Calculated properties

| formula | symmetry | functional | result |
|---|---|---|---|
| CsLiBeBr4 | P21/m | r2SCAN+rVV10 | ⟨V_Bader⟩(Cs) 37.7 Å^3; ⟨V_Bader⟩(Li) 4.0 Å^3; ⟨V_Bader⟩(Be) 2.1 Å^3; ⟨V_Bader⟩(Br) 38.9 Å^3 |
| BaAg2CrSe4 | I222 | r2SCAN+rVV10 | ⟨V_Bader⟩(Ag) 21.7 Å^3; ⟨V_Bader⟩(Ba) 27.1 Å^3; ⟨V_Bader⟩(Cr) 11.7 Å^3; ⟨V_Bader⟩(Se) 31.1 Å^3 |
| AgCu2TeO6 | C2/c | r2SCAN+U | ⟨V_Bader⟩(Ag) 18.8 Å^3; ⟨V_Bader⟩(Cu) 12.1 Å^3; ⟨V_Bader⟩(Te) 9.2 Å^3; ⟨V_Bader⟩(O) 13.7 Å^3 |
| Sr2InN2 | Cmce | DFT-r2SCAN | ⟨V_Bader⟩(Sr) 18.4 Å^3; ⟨V_Bader⟩(In) 26.2 Å^3; ⟨V_Bader⟩(N) 19.5 Å^3 |
| Rb2MoBr5Cl | Fmm2 | r2SCAN+U+rVV10 | ⟨V_Bader⟩(Rb) 28.2 Å^3; ⟨V_Bader⟩(Mo) 13.4 Å^3; ⟨V_Bader⟩(Br) 35.7 Å^3; ⟨V_Bader⟩(Cl) 31.4 Å^3 |
| Ti3MoSn2 | Cmmm | DFT-r2SCAN | ⟨V_Bader⟩(Ti) 11.9 Å^3; ⟨V_Bader⟩(Mo) 21.9 Å^3; ⟨V_Bader⟩(Sn) 24.5 Å^3 |
| AuIrF6 | P-1 | DFT-r2SCAN | ⟨V_Bader⟩(Au) 19.6 Å^3; ⟨V_Bader⟩(Ir) 11.9 Å^3; ⟨V_Bader⟩(F) 13.7 Å^3 |
| BiMg2IrO8 | Cmmm | DFT-r2SCAN | ⟨V_Bader⟩(Bi) 13.2 Å^3; ⟨V_Bader⟩(Mg) 4.7 Å^3; ⟨V_Bader⟩(Ir) 10.0 Å^3; ⟨V_Bader⟩(O) 13.3 Å^3 |
| C12H12N2 | P-1 | r2SCAN+rVV10 | ⟨V_Bader⟩(C) 10.6 Å^3; ⟨V_Bader⟩(H) 6.3 Å^3; ⟨V_Bader⟩(N) 14.1 Å^3 |
| Fe3PdAl4 | P2/m | DFT-r2SCAN | ⟨V_Bader⟩(Fe) 17.4 Å^3; ⟨V_Bader⟩(Pd) 22.2 Å^3; ⟨V_Bader⟩(Al) 7.5 Å^3 |
| NiMnTaO6 | P42nm | r2SCAN+U | ⟨V_Bader⟩(Ni) 7.6 Å^3; ⟨V_Bader⟩(Mn) 6.7 Å^3; ⟨V_Bader⟩(Ta) 8.9 Å^3; ⟨V_Bader⟩(O) 11.5 Å^3 |
| Ba2AgHfS5 | Cmc21 | r2SCAN+rVV10 | ⟨V_Bader⟩(Ag) 20.9 Å^3; ⟨V_Bader⟩(Ba) 25.3 Å^3; ⟨V_Bader⟩(Hf) 12.7 Å^3; ⟨V_Bader⟩(S) 27.9 Å^3 |